DFT results

1. KCo(CO<sub>3</sub>)(PO<sub>4</sub>) (space group P-1): r²SCAN+U hole effective mass along a direction 2° from [1−10] 2.1 m_0, hole effective mass along a direction 20° from [110] 9.4 m_0, hole effective mass m<sub>h</sub>* at 8° from [001] 14 m_0
2. AgGa<sub>3</sub> (space group Pmm2), spin-orbit: if heavy: r²SCAN with the coupling to phonons Sommerfeld coefficient γ (r2SCAN, SOC-corrected where applicable) 5.04 mJ/(mol K²)
3. Sr<sub>2</sub>Ta<sub>2</sub>O<sub>7</sub> (space group Cmcm): RS-DDH computed smallest direct gap 5.170 eV [expt.: band gap = 4.5 eV]
4. Ca<sub>6</sub>ZrO<sub>8</sub> (space group Fm-3m): Boltzmann equation in the hybrid HSE06 relative coherence contribution to the lattice thermal conductivity at 600 K (BTE, HSE06) 17.04 %, highest-to-lowest directional ratio of lattice thermal conductivity κ<sub>l</sub> at 600 K obtained by solving the BTE with HSE06 1.00, lowest principal lattice thermal conductivity (LTC) at 600 K from an HSE06 phonon BTE calculation 3.52 W/(m·K), avg. phonon linewidth/frequency (600 K, BTE, HSE06) 4.98 %, κ<sub>l</sub>,avg (HSE06, T = 600 K) 3.52 W/(m·K)